Computed values

| Crystal | Space group | Case | Method | Remark | Result |
|---|---|---|---|---|---|
| tetragonal rubidium cobalt fluoride (Rb2CoF4) | I4/mmm | - | r2SCAN+U | - | site-averaged Co spin moment (incl. induced contributions) 3 μB |
| tetragonal GeO2 (110)/hexagonal InN (11-20) interface | - | - | r2SCAN+rVV10 | - | separation work 1.25 J/m2; shortest nearest-neighbor distance across the interface 1.92 angstrom; interface dipole barrier 1.50 eV |
| monoclinic C5H12CdCl3N | Cc | - | r2SCAN+rVV10 | - | theoretical lowest direct bandgap 4.83 eV |
| tetragonal intermetallic NbRh4Pt4 | I4/mmm | - | DFT (r2SCAN) | - | D(EF) with spin-orbit interaction 0.84 per eV per atom; atomization energy per atom with SOC 5.69 eV/atom |
| tetragonal intermetallic Mn2NbGa | P4/mmm | - | DFT (r2SCAN) | - | bare Drude plasma energy 2.82 eV; minimum principal-axis bare plasma energy ħω_p,min 1.52 eV; lowest plasmon excitation energy 18.53 eV; solar absorptance at zero transmittance 47 %; luminous transmittance T_lum for a 10 nm thin film 19 %; spectral width of the indefinite-permittivity range 0.00 eV |
| monoclinic WO(P2O7) | C2/m | vacancy on the oxygen sublattice, 8j site at (0.11, 0.26, 0.11) | r2SCAN+rVV10 with HSE06 band edges | further charges may be stable | zero-phonon line energy E_ZPL for capture of a hole by the defect with charge +1 2.25 eV; dFC (hole capture, initial charge state +1) 0.95 eV; ⟨ħω⟩ (h⁺ capture, initial q = +1) 109 meV; classical hole capture barrier from the configuration coordinate diagram (initial charge +1) 0.45 eV; PL peak position for radiative hole capture by the +1 charge state 1.30 eV; PL FWHM (300 K, hole capture, initial charge +1) 0.77 eV |
| monoclinic sodium magnesium iridium oxide (Na3Mg2IrO6) | C2/m | - | DFT (r2SCAN) | - | unsigned on-site spin magnetic moment (Ir, w/ SOC) 0.77 μB; unsigned on-site spin magnetic moment (O, w/ SOC) 0.10 μB |
| tetragonal Hf3Ge (100) contact on scheelite CaWO4 (001) | - | - | r2SCAN+rVV10 with HSE06 band edges | this method failed a lab check: a barrier's change between two metals on one substrate | Schottky barrier to the conduction band 0.40 eV; Schottky barrier to the valence band 5.18 eV |
| triclinic zinc cobalt oxide (Zn2Co3O8) | P-1 | - | r2SCAN+U | - | shear modulus of elasticity 49.6 GPa; Young's modulus E 135 GPa; transverse contraction ratio 0.36; theoretical density 5.68 g/cm3; incompressibility K 164 GPa; elastic anisotropy (universal index) 5.8 |
| Ag2GaAlS4 | I-4 | interstitial H, in the growth that favours it most | r2SCAN with HSE06 band edges | - | formation energy (EF = Eg/2) 1.58 eV |
| orthorhombic titanium gallium germanide (TiGaGe) | Cmcm | - | r2SCAN+rVV10 | - | shear modulus of elasticity 81 GPa; Young's modulus E 198 GPa |
| hexagonal intermetallic Ti2CuAl3 | P63/mmc | shear strain of +1.2% between the [11-20] and [0001] directions | DFT-PBEsol | - | magnetic moment per atom 0.10 Bohr magnetons per atom |
| Zr5Re24 | I-43m | - | DFT (r2SCAN) | - | Im ε_inter at ħω = 0.5 eV 86; Im ε_inter at ħω = 0.75 eV 53; Im ε_inter at ħω = 1 eV 51; Im ε_inter at ħω = 1.25 eV 40; Im ε_inter at ħω = 1.5 eV 35; Im ε_inter at ħω = 2 eV 40 |
| orthorhombic cesium sodium titanium oxide (CsNaTiO3) | Cmcm | aluminum dopant on a titanium site | r2SCAN with HSE06 band edges | - | photoluminescence linewidth at 300 K for recombination of a conduction-band electron with the defect in charge state 0 0.56 eV |
| tetragonal strontium rhodium cobalt phosphide (SrRhCoP2) | I-4m2 | - | DFT (r2SCAN) | without LO-TO splitting | highest Γ-point phonon frequency 376 cm^-1 |
| marcasite-type NiSb2 (101)/WC-type MoP (10-10) interface, coincidence cell 2 | - | - | r2SCAN+rVV10 | - | separation work 1.40 J/m2; shortest nearest-neighbor distance across the interface 2.35 angstrom; ΔΦ (NiSb2 relative to MoP) -0.685 eV |